Computed values

According to r2SCAN+SOC, electron transport in monoclinic ErLiO$_2$ has a Seebeck coefficient at 300 K (doping 1e+18 per cm³) of -395 μV/K, a Seebeck coefficient at 300 K (doping 1e+19 per cm³) of -205 μV/K and a Seebeck coefficient at 300 K (doping 1e+20 per cm³) of -64 μV/K.